Crystal  Space group  Theory  Remark  Result
CsTlCeCl<sub>6</sub>  No. 163  r2SCAN+rVV10  -  E_above_hull 73 meV atom⁻¹; cohesive energy 3.78 eV per atom; density 3.41 g/cc; formation enthalpy with spin-orbit coupling -2.057 eV per atom
K<sub>5</sub>PaF<sub>9</sub>  No. 36  r²SCAN  -  E_above_hull 0.0 meV atom⁻¹; cohesive energy 4.65 eV per atom; density 3.80 g/cc; formation enthalpy with spin-orbit coupling -3.413 eV per atom
LiVO<sub>2</sub>(TeO<sub>3</sub>)  No. 19  r²SCAN  -  E_above_hull 0.0 meV atom⁻¹; cohesive energy 4.83 eV per atom; density 4.31 g/cc; formation enthalpy with spin-orbit coupling -1.980 eV per atom
TlMnFeCl<sub>5</sub>  No. 2  r2SCAN+U+rVV10  -  E_above_hull 42 meV atom⁻¹; density 4.10 g/cc; formation enthalpy with spin-orbit coupling -1.315 eV per atom
CsH<sub>2</sub>I  No. 59  r2SCAN+rVV10  -  E_above_hull 28 meV atom⁻¹; cohesive energy 2.60 eV per atom; density 3.61 g/cc; formation enthalpy with spin-orbit coupling -0.868 eV per atom
Na<sub>2</sub>PuO<sub>2</sub>Cl<sub>4</sub>  No. 12  r²SCAN  -  E_above_hull 33 meV atom⁻¹; cohesive energy 3.94 eV per atom; density 3.68 g/cc; formation enthalpy with spin-orbit coupling -2.162 eV per atom
Ge2WF8  P-1  r2SCAN+U+rVV10  -  E_above_hull 37 meV atom⁻¹; density 4.90 g/cc
RbTlCuBr<sub>6</sub>  No. 1  r2SCAN+rVV10  -  E_above_hull 46 meV atom⁻¹; cohesive energy 2.62 eV per atom; density 4.66 g/cc; formation enthalpy with spin-orbit coupling -0.809 eV per atom
Ca2InRh3O8  R3m  r²SCAN  -  E_above_hull 114 meV atom⁻¹; cohesive energy 4.96 eV per atom; density 5.88 g/cc
CoFeSb<sub>4</sub>O<sub>12</sub>  No. 65  r2SCAN+U  -  E_above_hull 0.0 meV atom⁻¹; density 6.43 g/cc; formation enthalpy with spin-orbit coupling -1.648 eV per atom
Mg<sub>2</sub>ZnMoN<sub>4</sub>  No. 121  r²SCAN  -  E_above_hull 34 meV atom⁻¹; cohesive energy 4.46 eV per atom; density 4.40 g/cc
BaBeBr<sub>4</sub>  No. 52  r2SCAN+rVV10  -  E_above_hull 0.0 meV atom⁻¹; cohesive energy 3.85 eV per atom; density 4.26 g/cc
AgPbScF<sub>6</sub>  No. 163  r²SCAN  -  E_above_hull 48 meV atom⁻¹; cohesive energy 4.63 eV per atom; density 5.27 g/cc; formation enthalpy with spin-orbit coupling -2.923 eV per atom
MnTe2O5  P42/nbc  r2SCAN+U  -  E_above_hull 3 meV atom⁻¹; density 5.14 g/cc; formation enthalpy with spin-orbit coupling -1.423 eV per atom
BiCuPdTe<sub>3</sub>  No. 19  r2SCAN+rVV10  -  E_above_hull 41 meV atom⁻¹; cohesive energy 3.33 eV per atom; density 7.85 g/cc; formation enthalpy with spin-orbit coupling -0.194 eV per atom
KLiMn(CO<sub>3</sub>)(PO<sub>4</sub>)  No. 4  r2SCAN+U  -  E_above_hull 14 meV atom⁻¹; density 2.64 g/cc
Ba2DyAg5S6  C2/m  r²SCAN  4f levels left out  E_above_hull 0.0 meV atom⁻¹; density 5.96 g/cc
RbTlNiCl<sub>6</sub>  No. 149  r2SCAN+U+rVV10  -  E_above_hull 27 meV atom⁻¹; density 3.54 g/cc; formation enthalpy with spin-orbit coupling -1.222 eV per atom
Sr2CaWO6  P21/c  r²SCAN  -  E_above_hull 0.0 meV atom⁻¹; cohesive energy 6.13 eV per atom; density 5.93 g/cc; formation enthalpy with spin-orbit coupling -3.053 eV per atom
Bi2Zr2O7  Fd-3m  r²SCAN  -  E_above_hull 75 meV atom⁻¹; cohesive energy 5.81 eV per atom; density 7.67 g/cc; formation enthalpy with spin-orbit coupling -2.453 eV per atom
SrAg2PbCl8  P-1  r2SCAN+rVV10  -  E_above_hull 42 meV atom⁻¹; cohesive energy 3.17 eV per atom; density 4.19 g/cc; formation enthalpy with spin-orbit coupling -1.317 eV per atom
SnHPO3  Cc  r2SCAN+rVV10  -  E_above_hull 6 meV atom⁻¹; cohesive energy 4.65 eV per atom; density 3.94 g/cc; formation enthalpy with spin-orbit coupling -1.661 eV per atom
RbYNiCl6  P312  r2SCAN+U+rVV10  -  E_above_hull 50 meV atom⁻¹; density 2.77 g/cc
C<sub>14</sub>H<sub>10</sub>BrN<sub>3</sub>  No. 9  r2SCAN+rVV10  -  E_above_hull 315 meV atom⁻¹; cohesive energy 5.17 eV per atom; density 1.64 g/cc